[r²SCAN+rVV10] orthorhombic CsK4I5 (No. 71): vibrational entropy (50 K) = 141 J/(mol K), vibrational entropy (100 K) = 281 J/(mol K), vibrational entropy (200 K) = 445 J/(mol K), vibrational entropy (298 K) = 542 J/(mol K), vibrational entropy (600 K) = 716 J/(mol K), vibrational entropy (1000 K) = 843 J/(mol K)
[r²SCAN] tetragonal FePt12Ga3 (No. 123): energy above hull = 14 meV/atom, cohesive energy = 5.50 eV/atom, states at Fermi level = 0.63 per eV per atom, unenhanced Sommerfeld coefficient = 23.7 mJ/(mol K²), density = 18.2 g/cm³, formation energy with spin-orbit coupling = -0.393 eV/atom
[r²SCAN] ZrTi2 (Cmcm): energy above hull = 73 meV/atom, cohesive energy = 4.95 eV/atom, states at Fermi level = 0.85 per eV per atom, unenhanced Sommerfeld coefficient = 6.00 mJ/(mol K²), density = 5.34 g/cm³
[r²SCAN] tetragonal PdO: mean linear thermal expansion coefficient at 300 K = 5.100 10⁻⁶/K, mean Grüneisen parameter at 300 K = 1.045, heat capacity at constant pressure at 300 K = 38.48 J/(mol K), entropy at 298.15 K = 40.60 J/(mol K); vs experiment: linear thermal expansion coefficient 6.7 10⁻⁶/K (tetragonal, along a, 293 to 1023 K), heat capacity 31.4 J/(mol K) (298 K), standard entropy 38.9 J/(mol K) (298.15 K)